Simulation summary

Ba2Hf3O8 (C2/m) by r2SCAN -> conventional cell volume (Z = 2) 426.4 Å³
LaPdBi2 (No. 129) by r2SCAN -> conventional cell volume 221.0 Å³, number of formula units Z 2
Sr3Fe2TeO9 (No. 165) by r2SCAN -> conventional cell volume 369.9 Å³, number of atoms in the cell 30
ScGa3N4 (Pm-3m) by r2SCAN -> conventional cell volume (8 atoms) 80.40 Å³
Bi6SeS5Te3 (No. 8) by HSE06+D3 -> conventional cell volume (30 atoms) 872.9 Å³
kagome Fe3Sn2 (No. 166) by r2SCAN -> conventional cell volume (hexagonal axes) 490.8 Å³, number of atoms in the cell 30
Ti2VCN2 (No. 44) by PET-OMAD-S (machine-learned potential) -> conventional cell volume 110.0 Å³, number of atoms in the cell 12
LaScAl2 (No. 123) by r2SCAN -> conventional cell volume 93.12 Å³, number of formula units Z 1
NiCu5 (No. 38) by r2SCAN -> conventional cell volume 135.0 Å³, number of atoms in the cell 12, volume per atom 11.25 Å³
YAlN2 (No. 115) by PBEsol -> conventional cell volume (4 atoms) 55.46 Å³, volume per atom 13.86 Å³
In2Al2PBi3 (No. 115) by PBEsol -> conventional cell volume (Z = 1) 252.6 Å³
Li4AgCuSb2 (R3m) by SevenNet-l3i5 (machine-learned potential) -> conventional cell volume (hexagonal axes, 24 atoms) 412.9 Å³
MgAgBi (No. 186) by HSE06 -> conventional cell volume 147.5 Å³, number of atoms in the cell 6
ThCr2Si2-type BaRh2As2 by PBEsol -> conventional cell volume (Z = 2) 206.4 Å³
Zn4Sb2S (I4/mmm) by N12 -> conventional cell volume (14 atoms) 301.0 Å³
NaLiBi2O6 (No. 146) by MACE-MPA-0 (machine-learned potential) -> conventional cell volume (hexagonal axes) 391.7 Å³, number of formula units Z 3
CrMoN2 (Pmm2) by PBEsol -> conventional cell volume (Z = 1) 35.60 Å³
PbMg4Te3Se2 (C2/m) by r2SCAN -> conventional cell volume (20 atoms) 513.7 Å³, volume per atom 25.69 Å³
monoclinic lanthanum phosphate by r²SCAN+D4 -> conventional cell volume 305.5 Å³, number of formula units Z 4, volume per atom 12.73 Å³
PtNiSi2 (No. 31) by PBEsol -> conventional cell volume 108.0 Å³, number of formula units Z 2
BeMgGeTe4 (No. 82) by PET-MAD-S 1.6 (machine-learned potential) -> conventional cell volume 426.3 Å³, number of atoms in the cell 14
Hg2Cd2STe3 (No. 47) by GAM -> conventional cell volume (8 atoms) 240.3 Å³
Ta6As5P (No. 189) by WC -> conventional cell volume 202.9 Å³, number of atoms in the cell 12
Ni2InSn3 (No. 132) by PET-OMat-S (machine-learned potential) -> conventional cell volume 245.1 Å³, number of formula units Z 2
LiSc(SO4)2 (No. 84) by r2SCAN -> conventional cell volume (24 atoms) 338.9 Å³
MgAl2SnO6 (No. 146) by PBEsol -> conventional cell volume (hexagonal axes) 294.3 Å³, number of atoms in the cell 30
CdMn2SnO6 (P-3m1) by PET-OMat-S (machine-learned potential) -> conventional cell volume 124.9 Å³, number of formula units Z 1
Sc6PtTe2 (No. 189) by PBEsol -> conventional cell volume 193.1 Å³, number of formula units Z 1
LuOI (lutetium oxyiodide) (No. 129) by PBE+D3(BJ) -> conventional cell volume 134.9 Å³, number of formula units Z 2
KFeMo2O8 (No. 15) by r²SCAN+U -> conventional cell volume 794.4 Å³, number of formula units Z 4
La4SnGe3 (No. 8) by r2SCAN -> conventional cell volume (16 atoms) 455.0 Å³, volume per atom 28.44 Å³
Na4H3I (No. 221) by PBE -> conventional cell volume 184.7 Å³, number of formula units Z 1